Computed values

- hexagonal Hf<sub>5</sub>CuSb<sub>3</sub> (P6<sub>3</sub>/mcm): r2SCAN density of states N(E) averaged over approximately E<sub>F</sub> ± 0.4 eV 0.505 states/eV per atom